amorphous Si86Sr8Al6 oxide; r2SCAN+rVV10 (remark: a learned potential made the glass; the cells have voids; this method failed its lab check; its conductivities tend to be low); Allen-Feldman thermal conductivity at 300 K: 0.906 W/(m K); thermal diffusivity at 300 K: 0.513 mm²/s
YPd2P2 (P4/mmm); HSE03+SOC; density of states within about 0.2 eV of the Fermi level: 0.360 states/eV per atom
rhombohedral AgRhTe$_{2}$ (R$\bar{3}$m); r²SCAN; volume: 27.4 Å³/atom
orthorhombic LaMgSi$_{3}$ (Cmcm); r²SCAN; permittivity at 633 nm (ε1): -4.0; permittivity at 633 nm (ε2): 15
tetragonal HgCdSe$_{2}$ (P$\bar{4}$m2), point defect $\mathrm{Au_{i}}$; the study of a defect (r2SCAN+rVV10, against HSE06's band edges); defect's formation energy in mid-gap, under the growth that favours it: 0.31 eV; interstitial's formation energy in mid-gap, from its element: 0.31 eV
hexagonal Ni$_{3}$Al$_{9}$Si (P6$_{3}$/mmc); r²SCAN; interband ε2 (0.5 eV): 193; interband ε2 (0.75 eV): 121; interband ε2 (1 eV): 69; interband ε2 (1.25 eV): 49; interband ε2 (1.5 eV): 40; interband ε2 (2 eV): 32
tetragonal B$_{2}$CS (I$\bar{4}$2d), point defect $\mathrm{S_{i}}$; r2SCAN with HSE06 band edges; zero phonon line (hole capture at charge 0): 1.25 eV; relaxation energy (hole capture at charge 0): 1.18 eV
orthorhombic CuBSeS (I2$_{1}$2$_{1}$2$_{1}$); r²SCAN; strongest infrared line: 528 cm-1; strongest infrared line's intensity: 410 km/mol; total infrared intensity: 1126 km/mol; highest polar longitudinal frequency: 654 cm-1
trigonal Cr$_{2}$S$_{3}$Se (P3m1), at 8 GPa; LDA+U (remark: without LO-TO splitting); highest zone-center phonon frequency: 524 cm-1
orthorhombic Co$_{3}$NiSi$_{2}$ (Pmn2$_{1}$), point defect $\mathrm{Ni_{Si}}^{0}$ (next to 8 Co and 2 Ni), 24-atom cell, from the pure elements; HSE (remark: doubtful: it includes the strain energy of another functional's geometry); formation energy: 1.39 eV
ThSi2-type BaGe$_{2}$; r²SCAN; elastic constant (C11): 69.9 GPa; elastic constant (C12): 31.3 GPa; elastic constant (C13): 23.2 GPa; elastic constant (C33): 101 GPa; elastic constant (C44): 15.5 GPa; elastic constant (C66): 33.1 GPa
rhombohedral Tl$_{6}$SnCl$_{8}$ (R$\bar{3}$); r2SCAN + SOC; valence spin splitting: 0.00 meV; valence spin splitting coefficient α: 0.00 eV Å; conduction spin splitting: 0.00 meV; conduction spin splitting coefficient α: 0.00 eV Å